Calculations on NaLi3I4 (Pm-3m) with PET-OMAD-S (machine-learned potential) yield a volume of the conventional unit cell (8 atoms) of 221.5 Å³. Calculations on Li2YSbSe4 (P2/m) with PBEsol yield a volume of the conventional unit cell of 178.9 Å³ and a number of formula units Z of 1. Calculations on intermetallic AgIn (No. 12) with PBEsol yield a volume of the conventional unit cell of 80.73 Å³, a number of atoms in the cell of 4 and a volume per atom of 20.18 Å³. With r2SCAN+rVV10, we obtain for Cd2(OH)2ClF (Pmc21) a volume of the conventional unit cell of 221.1 Å³ and a number of formula units Z of 2. Calculations on intermetallic CaIn (No. 139) with r2SCAN+rVV10 yield a volume of the conventional unit cell (Z = 8) of 444.5 Å³. With PET-OMat-S (machine-learned potential), we obtain for Mn2B2Sn (No. 65) a volume of the conventional unit cell of 109.4 Å³, a number of atoms in the cell of 10 and a volume per atom of 10.94 Å³. Calculations on C15H9F5N2O (No. 2) with r2SCAN+rVV10 yield a volume of the conventional unit cell of 618.9 Å³, a number of formula units Z of 2 and a volume per atom of 9.670 Å³. Calculations on KMg4SbBi2 (No. 123) with SevenNet-l3i5 (machine-learned potential) yield a volume of the conventional unit cell (Z = 1) of 255.5 Å³.